amorphous Ge11Se81S8 by r2SCAN+rVV10 (remark: a learned potential made the glass) => S_vib(300 K) 5.10 k_B per atom, zero-point vibrational energy 27.3 meV per atom
Al0.46Hf0.32Si0.22O1.77 glass by r2SCAN+rVV10 (remark: a learned potential made the glass) => S_vib(300 K) 1.90 k_B per atom, zero-point vibrational energy 86.0 meV per atom
Ge0.2Si0.12As0.05Se0.63 glass by r2SCAN+rVV10 (remark: a learned potential made the glass) => S_vib(300 K) 4.56 k_B per atom, zero-point vibrational energy 32.3 meV per atom
amorphous Si79Al11Zn10 oxide by r2SCAN+rVV10 (remark: a learned potential made the glass; the cells have voids) => S_vib(300 K) 1.79 k_B per atom, zero-point vibrational energy 100 meV per atom
amorphous Ti56Zr32Al12 by r²SCAN (remark: a learned potential made the glass; some cells are partly ordered) => S_vib(300 K) 3.93 k_B per atom, zero-point vibrational energy 32.9 meV per atom
Ge0.51Ti0.49O2 glass by r2SCAN+rVV10 (remark: a learned potential made the glass) => S_vib(300 K) 2.18 k_B per atom, zero-point vibrational energy 77.6 meV per atom
Y2O3–Al2O3–SiO2 glass (24 mol% Y2O3, 21 mol% Al2O3, 55 mol% SiO2) by r2SCAN+rVV10 (remark: a learned potential made the glass) => S_vib(300 K) 1.96 k_B per atom, zero-point vibrational energy 87.0 meV per atom
hafnium lutetium oxynitride glass (Lu/(Hf+Lu) = 0.17, N/(N+O) = 0.5) by r2SCAN+rVV10 (remark: a learned potential made the glass) => S_vib(300 K) 2.60 k_B per atom, zero-point vibrational energy 65.7 meV per atom
amorphous Zr81Ta19 oxide by r2SCAN+rVV10 (remark: a learned potential made the glass) => S_vib(300 K) 2.27 k_B per atom, zero-point vibrational energy 69.2 meV per atom
O-Ta glass (28.6 at.% Ta, balance O) by r2SCAN+rVV10 (remark: a learned potential made the glass) => S_vib(300 K) 2.43 k_B per atom, zero-point vibrational energy 72.0 meV per atom
scandium hafnium zirconium oxynitride glass (Hf/(Sc+Hf+Zr) = 0.35, Zr/(Sc+Hf+Zr) = 0.28, N/(N+O) = 0.12) by r2SCAN+rVV10 (remark: a learned potential made the glass) => S_vib(300 K) 2.29 k_B per atom, zero-point vibrational energy 68.0 meV per atom
amorphous Co65Zr20B15 by r²SCAN (remark: a learned potential made the glass) => S_vib(300 K) 3.38 k_B per atom, zero-point vibrational energy 42.6 meV per atom
amorphous Sb42Se58 by r2SCAN+rVV10 (remark: a learned potential made the glass) => S_vib(300 K) 5.46 k_B per atom, zero-point vibrational energy 21.5 meV per atom
silicon aluminum oxynitride glass (Al/(Si+Al) = 0.15, N/(N+O) = 0.52) by r2SCAN+rVV10 (remark: a learned potential made the glass) => S_vib(300 K) 1.38 k_B per atom, zero-point vibrational energy 106 meV per atom
amorphous Si59H29C12 at 2.250 g/cm³ by r2SCAN+rVV10 (remark: a learned potential made the glass; the alloy has partly unmixed) => S_vib(300 K) 1.78 k_B per atom, zero-point vibrational energy 131 meV per atom
amorphous Mo55B17Ta17Co11 by r²SCAN (remark: a learned potential made the glass) => S_vib(300 K) 3.54 k_B per atom, zero-point vibrational energy 41.5 meV per atom
Ti0.61Ge0.22Nb0.17O2.08 glass by r2SCAN+rVV10 (remark: a learned potential made the glass) => S_vib(300 K) 2.14 k_B per atom, zero-point vibrational energy 75.6 meV per atom
non-crystalline Ta0.65Ni0.35 by r²SCAN (remark: a learned potential made the glass) => S_vib(300 K) 4.49 k_B per atom, zero-point vibrational energy 27.1 meV per atom
Ge0.08Te0.32Se0.6 glass by r2SCAN+rVV10 (remark: a learned potential made the glass) => S_vib(300 K) 5.52 k_B per atom, zero-point vibrational energy 22.3 meV per atom
As0.39Se0.42S0.19 glass by r2SCAN+rVV10 (remark: a learned potential made the glass) => S_vib(300 K) 4.75 k_B per atom, zero-point vibrational energy 29.6 meV per atom
In0.06Ge0.23Sb0.22Se0.49 glass by r2SCAN+rVV10 (remark: a learned potential made the glass) => S_vib(300 K) 5.10 k_B per atom, zero-point vibrational energy 24.0 meV per atom
non-crystalline Zr0.51Ca0.28Ti0.16P0.05 by r²SCAN (remark: a learned potential made the glass; the alloy has partly unmixed) => S_vib(300 K) 4.57 k_B per atom, zero-point vibrational energy 26.5 meV per atom
Sb-Se glass (40 at.% Se, balance Sb) by r2SCAN+rVV10 (remark: a learned potential made the glass) => S_vib(300 K) 5.56 k_B per atom, zero-point vibrational energy 20.2 meV per atom
silicon boron oxynitride glass (B/(Si+B) = 0.09, N/(N+O) = 0.9) by r2SCAN+rVV10 (remark: a learned potential made the glass) => S_vib(300 K) 1.186 k_B per atom, zero-point vibrational energy 114 meV per atom